Simulation summary

formula  space group  theory  result  observed
orthorhombic PdSi2P3  Imm2  r2SCAN meta-GGA  hull distance 20 meV atom⁻¹; cohesive energy 4.24 eV per atom; density of states at the Fermi energy 0.12 per eV per atom; bare electronic specific heat coefficient γ 1.68 mJ/(mol K²); theoretical density 3.86 g/cc  -
orthorhombic GaCo14Fe  Cmmm  r2SCAN meta-GGA  hull distance 14 meV atom⁻¹; cohesive energy 4.65 eV per atom; density of states at the Fermi energy 0.77 per eV per atom; bare electronic specific heat coefficient γ 29.0 mJ/(mol K²); theoretical density 8.84 g/cc  -
Gd2YMg3AgAu2  Amm2  r2SCAN meta-GGA  hull distance 0.0 meV atom⁻¹; cohesive energy 3.57 eV per atom; density of states at the Fermi energy 0.71 per eV per atom; bare electronic specific heat coefficient γ 15.12 mJ/(mol K²); theoretical density 7.79 g/cc; ΔH_f (incl. SOC) -0.589 eV per atom  -
monoclinic AuBa2P2  C2/m  r²SCAN+rVV10  hull distance 51 meV atom⁻¹; cohesive energy 4.14 eV per atom; density of states at the Fermi energy 0.03 per eV per atom; bare electronic specific heat coefficient γ 0.40 mJ/(mol K²); theoretical density 6.49 g/cc; ΔH_f (incl. SOC) -1.076 eV per atom  -
Nb4AuC2Se  P-6m2  r2SCAN meta-GGA  hull distance 39 meV atom⁻¹; cohesive energy 6.48 eV per atom; density of states at the Fermi energy 0.46 per eV per atom; bare electronic specific heat coefficient γ 8.64 mJ/(mol K²); theoretical density 9.38 g/cc; ΔH_f (incl. SOC) -0.621 eV per atom  -
orthorhombic SnGa3Ni2La2  Cmmm  r2SCAN meta-GGA  hull distance 37 meV atom⁻¹; cohesive energy 4.27 eV per atom; density of states at the Fermi energy 0.58 per eV per atom; bare electronic specific heat coefficient γ 11.04 mJ/(mol K²); theoretical density 7.26 g/cc; ΔH_f (incl. SOC) -0.654 eV per atom  -
cubic Ni6Zr3Si2  Im-3m  r2SCAN meta-GGA  hull distance 10 meV atom⁻¹; cohesive energy 5.64 eV per atom; density of states at the Fermi energy 0.78 per eV per atom; bare electronic specific heat coefficient γ 20.2 mJ/(mol K²); theoretical density 7.55 g/cc  -
rhombohedral Sc7NCl12  R-3  r2SCAN meta-GGA  hull distance 0.0 meV atom⁻¹; cohesive energy 4.66 eV per atom; density of states at the Fermi energy 0.16 per eV per atom; bare electronic specific heat coefficient γ 7.6 mJ/(mol K²); theoretical density 2.94 g/cc  -
hexagonal Al3Ni2Y  P6/mmm  r2SCAN meta-GGA  hull distance 25 meV atom⁻¹; cohesive energy 4.70 eV per atom; density of states at the Fermi energy 0.47 per eV per atom; bare electronic specific heat coefficient γ 6.72 mJ/(mol K²); theoretical density 5.07 g/cc  -
rhombohedral Al2PdBa2  R-3m  r2SCAN meta-GGA  hull distance 19 meV atom⁻¹; cohesive energy 3.57 eV per atom; density of states at the Fermi energy 0.64 per eV per atom; bare electronic specific heat coefficient γ 7.50 mJ/(mol K²); theoretical density 4.31 g/cc  -
Sc2RuSi2  C2/m  r2SCAN meta-GGA  hull distance 2 meV atom⁻¹; cohesive energy 5.67 eV per atom; density of states at the Fermi energy 0.55 per eV per atom; bare electronic specific heat coefficient γ 6.55 mJ/(mol K²); theoretical density 4.79 g/cc  -
hexagonal In3PtIrTi3  P-6  r2SCAN meta-GGA  hull distance 2 meV atom⁻¹; cohesive energy 4.88 eV per atom; density of states at the Fermi energy 0.49 per eV per atom; bare electronic specific heat coefficient γ 9.12 mJ/(mol K²); theoretical density 10.16 g/cc; ΔH_f (incl. SOC) -0.624 eV per atom  -
monoclinic ordered NiSb1.5As0.5  Pm  r2SCAN meta-GGA  hull distance 21 meV atom⁻¹; cohesive energy 3.50 eV per atom; density of states at the Fermi energy 0.40 per eV per atom; bare electronic specific heat coefficient γ 2.79 mJ/(mol K²); theoretical density 7.76 g/cc; ΔH_f (incl. SOC) -0.191 eV per atom  -
orthorhombic ZnHg2O3  Cmc21  r2SCAN meta-GGA  hull distance 115 meV atom⁻¹; cohesive energy 2.52 eV per atom; density of states at the Fermi energy 0.02 per eV per atom; bare electronic specific heat coefficient γ 0.30 mJ/(mol K²); theoretical density 9.26 g/cc; ΔH_f (incl. SOC) -0.696 eV per atom  -
monoclinic GaY4Sb  C2/c  r2SCAN meta-GGA  hull distance 88 meV atom⁻¹; cohesive energy 4.33 eV per atom; density of states at the Fermi energy 0.65 per eV per atom; bare electronic specific heat coefficient γ 9.18 mJ/(mol K²); theoretical density 5.31 g/cc; ΔH_f (incl. SOC) -0.686 eV per atom  -
orthorhombic Y3LaB24  Cmmm  r2SCAN meta-GGA  hull distance 11 meV atom⁻¹; cohesive energy 6.39 eV per atom; density of states at the Fermi energy 0.10 per eV per atom; bare electronic specific heat coefficient γ 7.0 mJ/(mol K²); theoretical density 3.99 g/cc  -
Rh5ZnB2  Immm  r2SCAN meta-GGA  hull distance 28 meV atom⁻¹; cohesive energy 5.46 eV per atom; density of states at the Fermi energy 0.68 per eV per atom; bare electronic specific heat coefficient γ 12.80 mJ/(mol K²); theoretical density 10.29 g/cc  -
CuNiTe3  Cmc21  r2SCAN meta-GGA  hull distance 69 meV atom⁻¹; cohesive energy 3.17 eV per atom; density of states at the Fermi energy 0.48 per eV per atom; bare electronic specific heat coefficient γ 5.65 mJ/(mol K²); theoretical density 7.54 g/cc; ΔH_f (incl. SOC) -0.099 eV per atom  -
tetragonal ordered BaAu2In0.5Al1.5  P-4m2  r2SCAN meta-GGA  hull distance 62 meV atom⁻¹; cohesive energy 3.73 eV per atom; density of states at the Fermi energy 0.58 per eV per atom; bare electronic specific heat coefficient γ 6.80 mJ/(mol K²); theoretical density 8.86 g/cc; ΔH_f (incl. SOC) -0.658 eV per atom  -
monoclinic Nb2Sc2C3  C2/m  r2SCAN meta-GGA  hull distance 65 meV atom⁻¹; cohesive energy 6.93 eV per atom; density of states at the Fermi energy 0.46 per eV per atom; bare electronic specific heat coefficient γ 7.63 mJ/(mol K²); theoretical density 5.41 g/cc  -
palladseite (Pd17Se15)  -  r2SCAN meta-GGA  hull distance 0.0 meV atom⁻¹; cohesive energy 3.74 eV per atom; density of states at the Fermi energy 0.43 per eV per atom; bare electronic specific heat coefficient γ 32.0 mJ/(mol K²); theoretical density 8.13 g/cc  Sommerfeld coefficient 22.02 mJ/(mol K²) (polycrystal, heat capacity), density 8.33 g/cm³ (palladseite, cubic)
tetragonal Al2Cu2PtNiTi2  P-4m2  r2SCAN meta-GGA  hull distance 6 meV atom⁻¹; cohesive energy 4.96 eV per atom; density of states at the Fermi energy 0.41 per eV per atom; bare electronic specific heat coefficient γ 7.76 mJ/(mol K²); theoretical density 8.10 g/cc; ΔH_f (incl. SOC) -0.628 eV per atom  -
Sc2Ni2Si  C2/c  r2SCAN meta-GGA  hull distance 20 meV atom⁻¹; cohesive energy 5.12 eV per atom; density of states at the Fermi energy 0.60 per eV per atom; bare electronic specific heat coefficient γ 7.05 mJ/(mol K²); theoretical density 5.14 g/cc  -
tetragonal Pt2PuSi2  P4/nmm  r2SCAN meta-GGA  hull distance 0.0 meV atom⁻¹; cohesive energy 5.84 eV per atom; density of states at the Fermi energy 0.80 per eV per atom; bare electronic specific heat coefficient γ 9.45 mJ/(mol K²); theoretical density 13.11 g/cc; ΔH_f (incl. SOC) -1.035 eV per atom  -
hexagonal Y11La  P6/mmm  r2SCAN meta-GGA  hull distance 58 meV atom⁻¹; cohesive energy 4.05 eV per atom; density of states at the Fermi energy 1.08 per eV per atom; bare electronic specific heat coefficient γ 30.6 mJ/(mol K²); theoretical density 4.54 g/cc  -
orthorhombic Ru5VNb6  Cmmm  r2SCAN meta-GGA  hull distance 34 meV atom⁻¹; cohesive energy 6.50 eV per atom; density of states at the Fermi energy 0.81 per eV per atom; bare electronic specific heat coefficient γ 22.9 mJ/(mol K²); theoretical density 9.83 g/cc  -
Hf2TiNi2Pd2As4  Pm  r2SCAN meta-GGA  hull distance 45 meV atom⁻¹; cohesive energy 4.98 eV per atom; density of states at the Fermi energy 0.13 per eV per atom; bare electronic specific heat coefficient γ 3.4 mJ/(mol K²); theoretical density 9.48 g/cc; ΔH_f (incl. SOC) -0.764 eV per atom  -
hexagonal Sn3IrRu2Mg3  P-62m  r2SCAN meta-GGA  hull distance 113 meV atom⁻¹; cohesive energy 4.04 eV per atom; density of states at the Fermi energy 0.44 per eV per atom; bare electronic specific heat coefficient γ 9.36 mJ/(mol K²); theoretical density 8.69 g/cc; ΔH_f (incl. SOC) -0.187 eV per atom  -
La2Co3RuGe4  P-4m2  r2SCAN meta-GGA  hull distance 12 meV atom⁻¹; cohesive energy 4.96 eV per atom; density of states at the Fermi energy 0.56 per eV per atom; bare electronic specific heat coefficient γ 13.2 mJ/(mol K²); theoretical density 7.96 g/cc  -
Rh2PdAl3  P4/mmm  r2SCAN meta-GGA  hull distance 31 meV atom⁻¹; cohesive energy 5.35 eV per atom; density of states at the Fermi energy 0.31 per eV per atom; bare electronic specific heat coefficient γ 4.38 mJ/(mol K²); theoretical density 8.01 g/cc  -
tetragonal AlPdY2  P4/mmm  r2SCAN meta-GGA  hull distance 75 meV atom⁻¹; cohesive energy 4.61 eV per atom; density of states at the Fermi energy 0.51 per eV per atom; bare electronic specific heat coefficient γ 4.80 mJ/(mol K²); theoretical density 5.71 g/cc  -
tetragonal RuB  I41md  r2SCAN meta-GGA  hull distance 80 meV atom⁻¹; cohesive energy 6.52 eV per atom; density of states at the Fermi energy 0.61 per eV per atom; bare electronic specific heat coefficient γ 2.90 mJ/(mol K²); theoretical density 9.18 g/cc  -